Computed values

PBEsol with the coupling to phonons gives rhombohedral Bi$_{3}$Te$_{4}$ [R$\bar{3}$m, rhombohedral] an electronic specific heat coefficient γ of 13.17 mJ/(mol K²).